* monoclinic MgAlSiN3 (space group P21, No. 4): HSE06 hybrid DFT total magnetic moment per formula unit 0.00 μB
* orthorhombic Cs2MnSnTe4 (space group Fddd, No. 70): r2SCAN meta-GGA (remark: other calculations of this phase find no net moment) total magnetic moment per formula unit 5.00 μB
* Mn2CrTiS6 (space group R3): HISS (remark: not the ground state) total magnetic moment per formula unit 12.0 μB
* orthorhombic AlSbO4 (space group P21212, No. 18): DFT (PBE) total magnetic moment per formula unit 0.00 μB
* monoclinic Ba2Mo3O10 (space group C2/m, No. 12): r2SCAN+U total magnetic moment per formula unit 0.00 μB
* NaLaPb (space group Pnma): r2SCAN meta-GGA total magnetic moment per formula unit 0.00 μB
* monoclinic Na2PdC4 (space group C2/m, No. 12): HSEsol total magnetic moment per formula unit 0.00 μB
* monoclinic FeCo4 (space group C2/m, No. 12): DFT (PBEsol) total magnetic moment per formula unit 8.91 μB
* TaCrN2 (space group P4/mmm): r2SCAN meta-GGA (remark: another spin order may be lower) total magnetic moment per formula unit 2.85 μB
* OsIr2B2 (space group I4/mmm): r2SCAN meta-GGA total magnetic moment per formula unit 0.00 μB
* triclinic Nd2Si2O7 (space group P-1, No. 2): HSE06 hybrid DFT (remark: 4f moments left out) total magnetic moment per formula unit 0.00 μB
* trigonal Li2ThAs2 (space group P-3m1, No. 164): r2SCAN+rVV10 total magnetic moment per formula unit 0.00 μB